RPBE gives the (111) facet of Co4Ga11Zn in P2/m, #10 (remark: on the CoGa2 side of (111), next to Co) an activation barrier Ea for H2(ads) dissociation calculated with the RPBE functional of 0.12 eV, a transition-state energy ETS for dissociative adsorption of H2 with the RPBE functional of -0.35 eV and a dissociative chemisorption energy of H2 with fragments on neighbouring sites at the RPBE level of -0.37 eV.